DFT results

According to r²SCAN, tetragonal Al$_2$Pd$_2$Mg (No. 127) has a reflectance (450 nm) of 56 %, a reflectance (550 nm) of 56 %, a reflectance (633 nm) of 53 % and a reflectance (650 nm) of 52 %. According to r²SCAN, NiRuGe (Cm) has a reflectance (450 nm) of 52 %, a reflectance (550 nm) of 57 %, a reflectance (633 nm) of 59 % and a reflectance (650 nm) of 59 %. According to r²SCAN, tetragonal Al$_7$CuBa$_2$ (No. 115) has a reflectance (450 nm) of 59 %, a reflectance (550 nm) of 58 %, a reflectance (633 nm) of 58 % and a reflectance (650 nm) of 58 %. At the r²SCAN level, orthorhombic Co$_5$V (No. 65) shows a reflectance (450 nm) of 59 %, a reflectance (550 nm) of 59 %, a reflectance (633 nm) of 61 % and a reflectance (650 nm) of 61 %. At the r²SCAN level, hexagonal Ag$_6$LaSr$_2$ (No. 191) shows a reflectance (450 nm) of 53 %, a reflectance (550 nm) of 62 %, a reflectance (633 nm) of 64 % and a reflectance (650 nm) of 63 %. At the r²SCAN level, monoclinic NiCoAs$_4$ (No. 10) shows a reflectance (450 nm) of 54 %, a reflectance (550 nm) of 55 %, a reflectance (633 nm) of 52 % and a reflectance (650 nm) of 51 %. According to r²SCAN, tetragonal GaIrRhTa (No. 119) has a reflectance (450 nm) of 52 %, a reflectance (550 nm) of 51 %, a reflectance (633 nm) of 52 % and a reflectance (650 nm) of 52 %. At the r²SCAN level, tetragonal Cd$_4$AuPdLi$_2$ (No. 123) shows a reflectance (450 nm) of 41 %, a reflectance (550 nm) of 75 %, a reflectance (633 nm) of 86 % and a reflectance (650 nm) of 87 %. At the r²SCAN level, tetragonal ZnRh$_2$Fe (No. 123) shows a reflectance (450 nm) of 61 %, a reflectance (550 nm) of 59 %, a reflectance (633 nm) of 54 % and a reflectance (650 nm) of 54 %. According to r²SCAN, anti-ThCr2Si2-type Ce2BiO2 has a reflectance (450 nm) of 26 %, a reflectance (550 nm) of 31 %, a reflectance (633 nm) of 28 % and a reflectance (650 nm) of 28 %. According to r²SCAN, orthorhombic In$_2$Au$_2$Mg (No. 59) has a reflectance (450 nm) of 63 %, a reflectance (550 nm) of 64 %, a reflectance (633 nm) of 68 % and a reflectance (650 nm) of 69 %. According to r²SCAN, rhombohedral Bi$_2$In$_{15}$Ba$_2$ (No. 166) has a reflectance (450 nm) of 78 %, a reflectance (550 nm) of 76 %, a reflectance (633 nm) of 77 % and a reflectance (650 nm) of 77 %.